First-principles data

## Ti3InTe6 [P21/m, No. 11]
r2SCAN+rVV10 results
mean Bader charge on indium atoms: 0.60 e
mean Bader charge on titanium atoms: 1.46 e
mean Bader charge on tellurium atoms: -0.83 e

## ZnLiCsS2 [I-4m2, No. 119]
r²SCAN results
mean Bader charge on cesium atoms: 0.81 e
mean Bader charge on lithium atoms: 0.87 e
mean Bader charge on zinc atoms: 0.87 e
mean Bader charge on sulfur atoms: -1.28 e

## Pt3In2Sn2 [C2/m]
r²SCAN results
mean Bader charge on platinum atoms: -0.94 e
mean Bader charge on indium atoms: 0.76 e
mean Bader charge on tin atoms: 0.65 e

## BiAu2K4Sb [Amm2, No. 38]
r2SCAN+rVV10 results
mean Bader charge on potassium atoms: 0.75 e
mean Bader charge on gold atoms: -0.70 e
mean Bader charge on bismuth atoms: -0.81 e
mean Bader charge on antimony atoms: -0.81 e